{"compound": "Ca2Ag8ZnHg", "space_group": "P-6m2, no. 187", "method": "GGA-PBEsol", "cell volume [Å³]": 242.3, "number of formula units Z": 1, "volume per atom [Å³]": 20.19}
{"compound": "FeCo7", "space_group": "P-6m2, no. 187", "method": "GGA-PBEsol", "unit cell volume [Å³]": 83.73, "number of formula units Z": 1}
{"compound": "Ba2NiRuO6", "space_group": "Fm-3m", "method": "r²SCAN+U", "unit cell volume [Å³]": 516.8, "number of atoms in the cell": 40, "volume per atom [Å³]": 12.92}
{"compound": "In6BiPt3", "space_group": "Cm, no. 8", "method": "PET-OMat-S (machine-learned potential)", "unit cell volume (20 atoms) [Å³]": 500.7}
{"compound": "PtCOCl2", "space_group": "P21/c", "method": "r²SCAN+D4", "conventional cell volume (Z = 4) [Å³]": 471.0, "volume per atom [Å³]": 23.55}
{"compound": "La6MgAl5", "space_group": "Cmmm, no. 65", "method": "r²SCAN", "cell volume [Å³]": 679.0, "number of atoms in the cell": 24}
{"compound": "ScCu4Zn", "space_group": "F-43m, no. 216", "method": "HISS", "cell volume V [Å³]": 334.5, "number of formula units Z": 4}
{"compound": "LaNi2Au3Sb4", "space_group": "Pm, no. 6", "method": "r²SCAN+rVV10", "unit cell volume (80 atoms) [Å³]": 1666, "volume per atom [Å³]": 20.83}
{"compound": "Cs3Mo2I9", "space_group": "R3m, no. 160", "method": "r²SCAN+rVV10", "cell volume (hexagonal axes) [Å³]": 1706, "number of formula units Z": 3, "volume per atom [Å³]": 40.63}
{"compound": "Sc4Mo4Sn3Ge", "space_group": "I4mm, no. 107", "method": "r²SCAN+SOC", "unit-cell volume [Å³]": 470.0, "number of atoms in the cell": 24, "volume per atom [Å³]": 19.58}
{"compound": "tetragonal CsPb2Br5", "method": "vdW-DF3-opt2", "unit cell volume [Å³]": 1061, "number of atoms in the cell": 32}
{"compound": "BaLaZn2Ga2", "space_group": "P-3m1, no. 164", "method": "rMS-RPBEl", "unit cell volume (6 atoms) [Å³]": 155.0, "volume per atom [Å³]": 25.83}
{"compound": "NaCl-type zirconium monoarsenide", "method": "GGA-PBEsol", "unit cell volume [Å³]": 158.2, "number of atoms in the cell": 8}
{"compound": "defect chalcopyrite ZnGa2Se4", "space_group": "I-4", "method": "GGA-PBEsol", "volume of the conventional unit cell [Å³]": 329.2, "number of formula units Z": 2}
{"compound": "CoFeBi2O8", "space_group": "Cmmm, no. 65", "method": "r²SCAN", "cell volume (24 atoms) [Å³]": 279.5}
{"compound": "Fe5Co4Ni", "space_group": "P4/mmm, no. 123", "method": "SevenNet-l3i5 (machine-learned potential)", "volume of the unit cell [Å³]": 113.2, "number of atoms in the cell": 10}